DFT results

Task: estimate the r²SCAN result for LaPd4Al6 [P-6m2].
Answer: bulk resistivity times mean free path along the axis where the product is largest 20.3 ×10⁻¹⁶ Ω m²

Q: What does r2SCAN, with faces that a learned potential relaxed and DFT didn't give for Bi2Si4O11 [P42/m]?
A: The 5 nm particle formation energy from slabs optimized with a machine learning potential rather than DFT is -2.382 eV atom⁻¹.

Q: What does r2SCAN+rVV10 give for BaEuZnTe3 [Cmcm]?
A: The computed band gap is 0.0 eV.

Task: estimate the r²SCAN result for Ga6NP5 [P3m1] (+0.5% biaxial strain in the (0001) plane).
Answer: strain component in the direction normal to (0001) -0.229 %

Task: estimate the PBEsol result for a La dopant on a Sr site (site 2 of 2) in strontium scandium iron oxide (Sr<sub>3</sub>ScFe<sub>2</sub>O<sub>9</sub>) [P-3m1] (1 out of 9) (remark: doubtful: the cell isn't fully relaxed).
Answer: near-Fermi-level density of states (DOS, window half-width ≈ 0.4 eV) 0.286 states/eV per atom, electron spin polarization in an energy window around E<sub>F</sub> -66.06 %, net μ<sub>spin</sub> per cell 14.04 μB and highest spin magnetic moment among all atomic sites 1.828 μB

Q: What does HSE06+BSE give for GeO<sub>6</sub>SrTe [P312] (at the lattice parameters of SrSnTeO<sub>6</sub>)?
A: The exciton binding energy (lowest direct state) is 1.036 eV, the excitation energy of the lowest-lying bright excitonic state is 3.593 eV and the n(589 nm) with excitonic effects is 1.952.

Task: estimate the r2SCAN with HSE06 band edges result for a N dopant on an O site in Li<sub>2</sub>Mg<sub>2</sub>O<sub>12</sub>S<sub>3</sub> [Pbcn] (on the 8d position, fractional coordinates 0.18, 0.17, 0.74).
Answer: (+1/0) defect level above the top of the valence band 0.97 eV, (+1/0) defect level below the bottom of the conduction band 6.79 eV, (0/-1) defect level above the top of the valence band 3.04 eV and (0/-1) defect level below the bottom of the conduction band 4.72 eV

Task: estimate the r2SCAN, from the elastic constants result for Na<sub>2</sub>O<sub>7</sub>Se<sub>2</sub> [P-1].
Answer: v<sub>L</sub> (polycrystal) 3.86 km s⁻¹, v<sub>t</sub> (polycrystal) 2.15 km s⁻¹ and Debye temperature θ<sub>D</sub> calculated from elastic constants 290 K

Task: estimate the HSE06 result for half-Heusler RuSbTa.
Answer: volume 19 Å³ per atom

Task: estimate the r²SCAN result for Rb₂Pd₃US₆ [#69].
Answer: depth of the other spin channel's band edge below the valence band maximum 0.85 eV and width of the fully spin-polarized energy window above the CBM 0.38 eV

Q: What does r2SCAN+U shifted to the HSE06 gap give for Th4UO10 [R-3m]?
A: The computed blueshift of the absorption onset from the bandgap is 0.01 eV, the direct optical absorption onset E<sub>onset</sub> at 10 μm⁻¹ is 6.30 eV, the direct contribution to the absorption coefficient at 589 nm is 0.00 per μm and the maximum theoretical PV efficiency for a 0.5-micrometer-thick absorber (direct absorption only) is 5.8 %.

Task: estimate the r²SCAN result for LaCu2GaGe [P4/nmm].
Answer: unscreened Drude plasma frequency ħω_p 5.02 eV, smallest principal value of unscreened ħω_p 4.48 eV, lowest plasmon frequency 14.05 eV, negative of the ratio of the real to the imaginary part of the permittivity at 633 nm 0.10, solar-weighted absorptance of an optically thick sample 42 % and visible light transmittance of a 10 nm film 33 %